DFT results

- hexagonal LaNiSb (P6₃mc): r2SCAN cell volume (Z = 2) 142.9 Å³
- orthorhombic LuPt (Cmcm): PBEsol conventional cell volume (Z = 4) 162.2 Å³
- orthorhombic WGeSi (F222): r2SCAN cell volume V (Z = 8) 341.3 Å³, volume per atom 14.22 Å³
- rhombohedral Be₇Se₄S₃ (R3): HSEsol cell volume V (hexagonal axes) 653.1 Å³, number of atoms in the cell 42
- VW2Si6 (I4/mmm): r²SCAN+SOC volume of the conventional unit cell (18 atoms) 236.3 Å³
- CsSnI2Cl (Pnma): r²SCAN+rVV10 cell volume V (20 atoms) 772.2 Å³
- rhombohedral LaYAl₂O₆ (R32): PET-OMat-S (machine-learned potential) volume of the unit cell (hexagonal axes) 323.6 Å³, number of formula units Z 3, volume per atom 10.79 Å³
- tetragonal Sr₂IrPdO₆ (I4/m): PBE unit-cell volume 266.1 Å³, number of atoms in the cell 20
- Ca3MoO6 (P21/c): r2SCAN unit cell volume 255.4 Å³, number of atoms in the cell 20
- 8H-ZnS (P63mc): PET-MAD-S 1.6 (machine-learned potential) volume of the unit cell (16 atoms) 313.4 Å³
- (NH4)2NaAgZn4F12 (Pm): r2SCAN conventional cell volume 260.1 Å³, number of formula units Z 1
- rhombohedral Na₂Mn₃F₈ (R-3m): PBE unit cell volume (hexagonal axes) 581.1 Å³, number of formula units Z 3, volume per atom 14.90 Å³
- double perovskite Ba₂ZnWO₆: PBEsol conventional cell volume 527.4 Å³, number of atoms in the cell 40
- orthorhombic Ir₂PtZn₄ (Cmmm): SevenNet-l3i5 (machine-learned potential) cell volume (Z = 2) 219.2 Å³
- orthorhombic PdCo₂B (Cmcm): GAM (remark: doubtful) volume of the unit cell 166.0 Å³, number of formula units Z 4, volume per atom 10.37 Å³
- orthorhombic Rb₂VBr₆ (Immm): r²SCAN+U+rVV10 unit cell volume 552.2 Å³, number of formula units Z 2
- monoclinic La₂Ti₂SiO₉ (C2/m): r2SCAN conventional cell volume (Z = 4) 698.9 Å³
- Ag3Ga (Pm-3m): PET-OMat-S (machine-learned potential) unit cell volume (4 atoms) 70.09 Å³
- tetragonal Ti₇C₃N₄ (I4mm): PET-MAD-S 1.6 (machine-learned potential) unit cell volume 275.5 Å³, number of atoms in the cell 28
- stannite CuZn2GaSe4 (I-42m): r2SCAN cell volume V 356.0 Å³, number of atoms in the cell 16
- trigonal Sc₄InBN₆ (P3m1): PET-OMat-S (machine-learned potential) volume of the unit cell (12 atoms) 163.7 Å³
- triclinic BaMnP₂O₇ (P-1): r²SCAN+U unit cell volume 292.6 Å³, number of atoms in the cell 22
- HfW2N4 (Pbcn): r2SCAN unit cell volume 314.4 Å³, number of atoms in the cell 28, volume per atom 11.23 Å³
- rhombohedral Cu₃Ti₃S₈ (R-3m): r2SCAN unit cell volume (hexagonal axes) 742.1 Å³, number of formula units Z 3
- PbHgSe2 (P3m1): r²SCAN-L unit cell volume 122.6 Å³, number of formula units Z 1
- triclinic SCl₄ (P-1): r²SCAN+rVV10 unit cell volume 245.3 Å³, number of formula units Z 2, volume per atom 24.53 Å³
- monoclinic C₁₆H₁₆BrNO₅ (P2₁): r²SCAN+rVV10 unit cell volume 737.9 Å³, number of atoms in the cell 78
- hexagonal SiO₂ (P6₂22): BLYP+D3(BJ) cell volume 125.1 Å³, number of formula units Z 3, volume per atom 13.90 Å³
- monoclinic Ta₄Ti₃C₇ (Cm): SevenNet-0 (machine-learned potential) unit-cell volume (28 atoms) 302.6 Å³
- triclinic CaMgP₂TeSe₅ (P1): rev-vdW-DF2 volume of the conventional unit cell (10 atoms) 263.5 Å³
- orthorhombic ZrTiV₂O₈ (Imm2): LDA unit cell volume 247.2 Å³, number of atoms in the cell 24, volume per atom 10.30 Å³
- rhombohedral Hf₂Ta₂C₃ (R-3m): r2SCAN conventional cell volume (hexagonal axes, Z = 3) 274.1 Å³